Task: estimate the r2SCAN+SOC result for LaTiIr2Ga (I-4m2).
Answer: unit-cell volume (Z = 2) 193.1 Å³

Q: What does GGA-PBEsol give for HgTaS2 (P63/mmc)?
A: The unit cell volume is 165.1 Å³, the number of atoms in the cell is 8 and the volume per atom is 20.64 Å³.

Task: estimate the r²SCAN result for MgY2Cu2 (P4/mbm).
Answer: unit cell volume (Z = 2) 215.5 Å³

Q: What does r²SCAN give for HfTaW2Ge2 (P4mm)?
A: The volume of the conventional unit cell (6 atoms) is 100.8 Å³.

Task: estimate the GFN1-xTB (tight binding) result for WTi2Se6 (C2/m) (remark: doubtful: it relaxed to a cell whose proportions differ from the given one's by over 8%).
Answer: volume of the conventional unit cell 336.9 Å³ and number of formula units Z 2

Q: What does GGA-PBEsol give for KTaO3 (Pm-3m)?
A: The unit cell volume is 63.30 Å³ and the number of formula units Z is 1.

Task: estimate the GGA-PBEsol result for Y2Ga2AlN5 (R3m).
Answer: cell volume V (hexagonal axes) 409.9 Å³ and number of formula units Z 3

Q: What does HSE give for Hg3Se2Cl2 (I2_13)?
A: The unit-cell volume (Z = 4) is 797.3 Å³.

Task: estimate the r²SCAN result for ThIrSb (Pnma).
Answer: volume of the conventional unit cell 274.4 Å³, number of atoms in the cell 12 and volume per atom 22.87 Å³

Q: What does GGA-PBEsol give for Au4Li2Pd (Immm)?
A: The unit-cell volume is 217.6 Å³ and the number of formula units Z is 2.

Task: estimate the r2SCAN+U result for MgCo2Al6O12 (I4_1/amd).
Answer: cell volume 797.2 Å³, number of formula units Z 4 and volume per atom 9.490 Å³

Task: estimate the GGA-PBEsol result for Sr4SbBiO (I4mm).
Answer: cell volume (14 atoms) 427.2 Å³